According to DFT (r2SCAN), Sr3Ir2Ga2 in Pbcm has a distance to the convex hull of 26 meV per atom, an E_coh of 4.14 eV atom⁻¹, a total density of states (TDOS) at E_F of 0.37 per eV per atom, a γ_band of 6.09 mJ/(mol K²), a volumetric mass density of 7.53 g cm⁻³ and an E_form (SOC) of -0.507 eV atom⁻¹.
At the DFT (r2SCAN) level, Nb2VSb in P42/mmc shows a distance to the convex hull of 62 meV per atom, an E_coh of 5.29 eV atom⁻¹, a total density of states (TDOS) at E_F of 0.45 per eV per atom, a γ_band of 4.20 mJ/(mol K²), a volumetric mass density of 8.51 g cm⁻³ and an E_form (SOC) of -0.272 eV atom⁻¹.
At the DFT (r2SCAN) level, Ba2Pd6AgB in R-3m shows a distance to the convex hull of 40 meV per atom, an E_coh of 4.25 eV atom⁻¹, a total density of states (TDOS) at E_F of 0.22 per eV per atom, a γ_band of 5.2 mJ/(mol K²) and a volumetric mass density of 8.50 g cm⁻³.
According to DFT (r2SCAN), Sr3Au8 in Immm has a distance to the convex hull of 32 meV per atom, an E_coh of 3.63 eV atom⁻¹, a total density of states (TDOS) at E_F of 0.29 per eV per atom, a γ_band of 7.6 mJ/(mol K²), a volumetric mass density of 11.45 g cm⁻³ and an E_form (SOC) of -0.640 eV atom⁻¹.
Experimentally, Rh0.8Ru0.2 (alloy, Fm-3m) has a Sommerfeld coefficient of 4.59 mJ/(mol K²) (low-temperature specific heat). According to DFT (r2SCAN), RuRh4 in I4/m has a distance to the convex hull of 19 meV per atom, an E_coh of 5.60 eV atom⁻¹, a total density of states (TDOS) at E_F of 1.22 per eV per atom, a γ_band of 14.40 mJ/(mol K²) and a volumetric mass density of 12.46 g cm⁻³.
At the DFT (r2SCAN) level, La2CoCuN in P4/mmm shows a distance to the convex hull of 114 meV per atom, an E_coh of 4.83 eV atom⁻¹, a total density of states (TDOS) at E_F of 0.60 per eV per atom, a γ_band of 7.10 mJ/(mol K²) and a volumetric mass density of 6.96 g cm⁻³.
According to DFT (r2SCAN), Y2Ru2Zn3 in C2/m has a distance to the convex hull of 78 meV per atom, an E_coh of 3.92 eV atom⁻¹, a total density of states (TDOS) at E_F of 0.66 per eV per atom, a γ_band of 10.92 mJ/(mol K²) and a volumetric mass density of 7.29 g cm⁻³.
At the DFT (r2SCAN) level, Hf3CP in Cmcm shows a distance to the convex hull of 0.0 meV per atom, an E_coh of 7.15 eV atom⁻¹, a total density of states (TDOS) at E_F of 0.34 per eV per atom, a γ_band of 4.00 mJ/(mol K²), a volumetric mass density of 12.1 g cm⁻³ and an E_form (SOC) of -1.135 eV atom⁻¹.
According to r²SCAN+rVV10, La4BiTe7 in P-4m2 has a distance to the convex hull of 11 meV per atom, an E_coh of 4.68 eV atom⁻¹, a total density of states (TDOS) at E_F of 0.18 per eV per atom, a γ_band of 4.9 mJ/(mol K²), a volumetric mass density of 7.17 g cm⁻³ and an E_form (SOC) of -1.597 eV atom⁻¹.
According to DFT (r2SCAN), Ca3MgAu4 in P4/mmm has a distance to the convex hull of 37 meV per atom, an E_coh of 3.46 eV atom⁻¹, a total density of states (TDOS) at E_F of 0.56 per eV per atom, a γ_band of 10.64 mJ/(mol K²), a volumetric mass density of 8.80 g cm⁻³ and an E_form (SOC) of -0.762 eV atom⁻¹.
According to DFT (r2SCAN), Ni5Pt6Ga in Cmmm has a distance to the convex hull of 5 meV per atom, an E_coh of 5.25 eV atom⁻¹, a total density of states (TDOS) at E_F of 0.85 per eV per atom, a γ_band of 24.1 mJ/(mol K²), a volumetric mass density of 15.91 g cm⁻³ and an E_form (SOC) of -0.225 eV atom⁻¹.
At the DFT (r2SCAN) level, Sr2MgAu3Zn4 in P-4m2 shows a distance to the convex hull of 51 meV per atom, an E_coh of 2.63 eV atom⁻¹, a total density of states (TDOS) at E_F of 0.50 per eV per atom, a γ_band of 11.8 mJ/(mol K²), a volumetric mass density of 8.17 g cm⁻³ and an E_form (SOC) of -0.500 eV atom⁻¹.
At the DFT (r2SCAN) level, Ta3Ag in Cmmm shows a distance to the convex hull of 125 meV per atom, an E_coh of 6.57 eV atom⁻¹, a total density of states (TDOS) at E_F of 0.75 per eV per atom, a γ_band of 7.04 mJ/(mol K²), a volumetric mass density of 15.22 g cm⁻³ and an E_form (SOC) of 0.119 eV atom⁻¹.
According to DFT (r2SCAN), YRhIrGa2 in I-4m2 has a distance to the convex hull of 13 meV per atom, an E_coh of 5.32 eV atom⁻¹, a total density of states (TDOS) at E_F of 0.40 per eV per atom, a γ_band of 4.75 mJ/(mol K²), a volumetric mass density of 9.84 g cm⁻³ and an E_form (SOC) of -0.837 eV atom⁻¹.
According to DFT (r2SCAN), CaMg2Al2 in I4/mmm has a distance to the convex hull of 95 meV per atom, an E_coh of 2.66 eV atom⁻¹, a total density of states (TDOS) at E_F of 0.47 per eV per atom, a γ_band of 5.60 mJ/(mol K²) and a volumetric mass density of 1.97 g cm⁻³.
At the DFT (r2SCAN) level, MgZr4Ag in P4/mmm shows a distance to the convex hull of 33 meV per atom, an E_coh of 4.59 eV atom⁻¹, a total density of states (TDOS) at E_F of 0.78 per eV per atom, a γ_band of 11.04 mJ/(mol K²) and a volumetric mass density of 6.17 g cm⁻³.